Simulation summary

Ti2CrPt9 (P4/mmm) by r2SCAN meta-GGA -> magnetic moment 3.40 μB/formula unit